Computed values

Crystal, Space group, Method, Remark, Result
ordered ZnS0.5Te0.5, No. 156, PET-OMAD-S (machine-learned potential), -, unit cell volume (4 atoms) 93.99 Å³
Be2YTaSi2, No. 164, PET-OMat-S (machine-learned potential), -, volume of the conventional unit cell 89.23 Å³; number of formula units Z 1
FePdH2, No. 115, r²SCAN, -, volume of the unit cell 35.16 Å³; number of formula units Z 1
AuSn2Bi, R3m, r²SCAN, -, unit cell volume (hexagonal axes) 328.6 Å³; number of formula units Z 3
Te, Cmmm, PBE+D3(BJ), -, cell volume 62.66 Å³; number of atoms in the cell 2; volume per atom 31.33 Å³
Mg6Pd2Cu, No. 164, r2SCAN+SOC, -, volume of the conventional unit cell (Z = 1) 156.6 Å³
NaNdCoSi, P4/nmm, r2SCAN+rVV10, -, conventional cell volume 194.0 Å³; number of formula units Z 2
TaCu2, No. 227, GGA-PBEsol, -, unit cell volume 318.8 Å³; number of atoms in the cell 24
Cd2Hg2STe3, P3m1, MACE-MPA-0+D3(BJ) (machine-learned potential), -, volume of the conventional unit cell (8 atoms) 262.9 Å³
LiReAl2, No. 123, r²SCAN, -, unit-cell volume (Z = 1) 57.68 Å³; volume per atom 14.42 Å³
LaAgOS (lanthanum silver oxysulfide), No. 156, SevenNet-l3i5+D3(BJ) (machine-learned potential), -, conventional cell volume 86.32 Å³; number of formula units Z 1
MnNi2Pd9, No. 123, r²SCAN, -, volume of the conventional unit cell 171.4 Å³; number of atoms in the cell 12; volume per atom 14.28 Å³
MgZn6O7, No. 44, DFT-LDA, -, unit cell volume (28 atoms) 323.1 Å³
Sn2CuIn, No. 187, r2SCAN+D3(BJ), -, volume of the conventional unit cell (Z = 1) 91.70 Å³
BaIn2Te4, No. 125, r2SCAN+rVV10, -, unit cell volume 524.3 Å³; number of atoms in the cell 14
Ru4PtNi3, P4/mmm, PET-OMat-S (machine-learned potential), -, unit cell volume (Z = 1) 103.6 Å³
L10 NiCu, -, GGA-PBE, -, unit-cell volume 22.73 Å³; number of atoms in the cell 2
Ca2Ag3Al5, No. 72, r²SCAN, -, cell volume V 822.4 Å³; number of formula units Z 4
foordite tin niobate, -, r²SCAN, -, unit cell volume (36 atoms) 469.1 Å³
Ti2Ta5, No. 139, EAM (force field), -, cell volume V 251.8 Å³; number of formula units Z 2
BaSrHgAs2, No. 156, GGA-PBEsol, -, unit-cell volume (5 atoms) 149.9 Å³
Co3NiBe4, No. 229, r²SCAN, -, volume of the unit cell 136.2 Å³; number of formula units Z 2
Ca2BN2I, C2/m, r²SCAN, -, cell volume V (12 atoms) 264.6 Å³
WCo3Si4, No. 146, MS-PBEl, -, "unit cell volume (hexagonal axes, Z = 3) 284.1 Å³; volume per atom 11.84 Å³"
CdTiWO6, No. 149, GGA-PBEsol, -, unit cell volume (Z = 1) 107.7 Å³
zinc-blende indium nitride, -, PBE+D3, -, conventional cell volume 126.7 Å³; number of atoms in the cell 8
Cu3InSb, No. 187, MACE-MPA-0 (machine-learned potential), -, volume of the conventional unit cell (Z = 1) 90.17 Å³; volume per atom 18.03 Å³
Mg2CdZnO4, P4/mmm, GGA-PBEsol, -, conventional cell volume 84.88 Å³; number of formula units Z 1
NbNi7, Fm-3m, TM, doubtful, cell volume (32 atoms) 359.4 Å³; volume per atom 11.23 Å³
Sn3S2I2, No. 12, rVV10, -, cell volume 471.9 Å³; number of formula units Z 2; volume per atom 33.71 Å³
Ta5C4N, I4/m, r²SCAN, -, conventional cell volume 220.8 Å³; number of atoms in the cell 20
monoclinic potassium lutetium tungstate, -, r2SCAN+rVV10, -, volume of the conventional unit cell 607.7 Å³; number of atoms in the cell 48